First-principles data

crystal; symmetry; theory; remark; result
wurtzite cadmium monosulfide; #186; GGA-PBE; -; "conventional cell volume (4 atoms) 104.7 Å³; volume per atom 26.18 Å³"
Tl3SbS3; #160; r²SCAN; -; "conventional cell volume (hexagonal axes) 608.8 Å³; number of atoms in the cell 21"
corundum-type Mg4Ta2O9; -; r²SCAN; -; "conventional cell volume 322.8 Å³; number of formula units Z 2"
AlB2-type YB2; P6/mmm; r²SCAN; -; conventional cell volume (3 atoms) 36.45 Å³
ZnCdCu2F8; Cccm; SevenNet-0 (machine-learned potential); -; "conventional cell volume 574.1 Å³; number of atoms in the cell 48"
TaCuAl2; #123; DFT-LDA; -; "conventional cell volume 56.64 Å³; number of atoms in the cell 4; volume per atom 14.16 Å³"
corundum-type diindium trioxide; -; r²SCAN; -; conventional cell volume (hexagonal axes, Z = 6) 384.8 Å³
Ag3Sn; #25; r²SCAN; -; "conventional cell volume 76.42 Å³; number of atoms in the cell 4"
Zr3C2; #164; r²SCAN; -; "conventional cell volume 78.75 Å³; number of formula units Z 1"
LuMn2Sn2; #139; HSE; not the ground state; conventional cell volume (Z = 2) 230.5 Å³
LaTbS3; Pnma; r²SCAN; -; conventional cell volume (Z = 4) 471.4 Å³
L12 Fe3Al; Pm-3m; revTPSS; -; "conventional cell volume 46.92 Å³; number of atoms in the cell 4"
AuCuGa2O4; P-6m2; LAK; -; "conventional cell volume 96.02 Å³; number of atoms in the cell 8; volume per atom 12.00 Å³"
Ca3MoO6; #14; HSE; -; "conventional cell volume 255.2 Å³; number of atoms in the cell 20"
Ba2Pd3As3; #71; r²SCAN; -; "conventional cell volume 729.9 Å³; number of atoms in the cell 32"
MgSc3Au2; #123; GGA-PBEsol; -; "conventional cell volume (Z = 1) 119.8 Å³; volume per atom 19.97 Å³"
RbAsBr4; #5; GGA-PBEsol; -; conventional cell volume (Z = 2) 440.2 Å³
Cu2Mn3F10; #2; r²SCAN+U; -; "conventional cell volume 187.7 Å³; number of atoms in the cell 15"
CrRhTaO6; #102; r²SCAN+U; -; "conventional cell volume 192.2 Å³; number of formula units Z 2"
Mg4Ag3In; #123; r²SCAN+D3(BJ); -; "conventional cell volume (8 atoms) 148.3 Å³; volume per atom 18.54 Å³"
V2NbGa2; #127; r²SCAN; -; "conventional cell volume (Z = 2) 148.9 Å³; volume per atom 14.89 Å³"
CsBeBr3; #160; r²SCAN+rVV10; -; "conventional cell volume (hexagonal axes) 491.8 Å³; number of formula units Z 3"
ordered Hf0.5Zr0.25Ti0.25Si; #6; GGA-PBEsol; -; conventional cell volume (8 atoms) 130.7 Å³
Co3AgPd2Sb6; #148; r²SCAN+rVV10; -; "conventional cell volume (hexagonal axes, 36 atoms) 672.0 Å³; volume per atom 18.67 Å³"